DFT results

* GdUTe6 (Amm2): r2SCAN+rVV10 distance to the convex hull 0.0 meV per atom, crystal binding energy relative to isolated atoms 4.12 eV/atom, density 7.90 g/cc, formation enthalpy with spin-orbit coupling -0.946 eV/atom